crystal & symmetry & system & theory & remark & result \\
\hline
AlFeO$_{3}$ & Amm2 & - & PBEsol+SOC & not the ground state & D(E) averaged from about 0.2 eV below to about 0.2 eV above E$_{F}$ 0.497 states/eV per atom; maximum site-projected spin moment 2.945 μ_B; maximum absolute local orbital moment 0.097 μ_B \\
Si$_{2}$ON$_{2}$ & Cmc2$_{1}$ & $\mathrm{Al_{Si}}$ & DD-RSH-CAM & further charges may be stable & (1−/0) charge transition level above the VBM 1.91 eV; (1−/0) charge transition level below the CBM 6.22 eV \\